First-principles data

| compound | space group | functional | result |
|---|---|---|---|
| Ba2CaNBi | P4/mmm | DFT (PBEsol) | cell volume (5 atoms) 148.5 Å³; volume per atom 29.70 Å³ |
| Ti4C3 | Pm-3m | DFT (r2SCAN) | unit cell volume (7 atoms) 79.73 Å³ |
| ThCu2 | P6/mmm | r2SCAN+rVV10 | volume of the conventional unit cell (3 atoms) 56.71 Å³ |
| FeAl3O6 | R3 | r2SCAN+U | cell volume (hexagonal axes) 534.6 Å³; number of formula units Z 6 |
| Co4ZnGa3 | P4/mmm | hybrid DFT (HSE06) | cell volume V (Z = 1) 91.70 Å³ |
| Ge3C2 | Imm2 | SevenNet-0 (machine-learned potential) | conventional cell volume (20 atoms) 277.2 Å³ |
| AgZn5 | I4/mcm | HSEsol | unit cell volume (24 atoms) 387.8 Å³ |
| LaBeCl5 | C2/c | r2SCAN+rVV10 | unit cell volume 1410 Å³; number of atoms in the cell 56 |